tetragonal yttrium platinum nitride Y2PtN2 (I4/mmm) was studied in r2SCAN meta-GGA, where its −ε′/ε″ (633 nm) equals 0.29, its fraction of incident sunlight absorbed by an opaque specimen equals 54 %, its visible transmittance T_vis at a film thickness of 10 nm equals 55 %, its hyperbolic window width equals 0.00 eV and its average imaginary part of the interband relative permittivity (800–2500 nm) equals 21.

Sc3ZrSb2 (P-4m2) was studied in r2SCAN meta-GGA, where its magnitude of the Zr spin magnetic moment with spin-orbit coupling equals 0.50 μB.

PrOs4P12 (Im-3) was studied in r2SCAN meta-GGA, where its abs. cross section per particle volume (small sphere in water, 400–700 nm) equals 6.0 μm²/μm³ and its abs. cross section per particle volume (small sphere in water, 700–1350 nm) equals 1.7 μm²/μm³.

rhombohedral chromium vanadium sulfide CrVS3 (R-3) was studied in r2SCAN meta-GGA, where its atomic volume equals 17.0 Å^3/atom.

Within r2SCAN meta-GGA, monoclinic TaNb3As4Se4 (C2) (P = 10 GPa) is found to have a unit cell dimension a of 6.106 Å, a unit-cell parameter b of 12.09 Å, a lattice constant c of 6.105 Å, a calculated density of 8.423 g cm⁻³, a ⟨dNN⟩ of 2.571 Å and a minimum first-shell distance around Nb of 2.628 Å.

orthorhombic cesium thallium palladium fluoride CsTlPdF6 (Imma) was studied in r2SCAN meta-GGA, where its atomic volume equals 18.7 Å^3/atom.

hexagonal intermetallic Ti3Cu4Ga2 (P-62m) was studied in r2SCAN+SOC, where its calculated band gap Eg equals 0.00 eV.

Within DFT-LDA, orthorhombic Mo2AsP (Pmn2_1) is found to have a near-Fermi-level density of states (DOS, window half-width ≈ 0.2 eV) of 0.556 states/eV per atom.